According to PBEsol, GaPtCoU₂ (space group Pmc2₁) has a unit cell volume of 173.6 Å³, a number of formula units Z of 2 and a volume per atom of 17.36 Å³.
According to MACE-MPA-0 (machine-learned potential), Nb6PtAl (space group Pm-3) has a unit cell volume (Z = 1) of 140.5 Å³.